First-principles data

[DFT-r2SCAN] γ''-Ni₃Nb (I4/mmm): real permittivity ε′ at 633 nm = 18, imaginary part of the dielectric function at 633 nm = 36
[DFT-r2SCAN] Sn₇La₃ (Cmmm): real permittivity ε′ at 633 nm = -4.7, imaginary part of the dielectric function at 633 nm = 21
[DFT-r2SCAN] Sc₈N₅ (R3̄m): real permittivity ε′ at 633 nm = -0.24, imaginary part of the dielectric function at 633 nm = 6.3
[DFT-r2SCAN] YNi2In3 (Cmcm): real permittivity ε′ at 633 nm = -1.7, imaginary part of the dielectric function at 633 nm = 18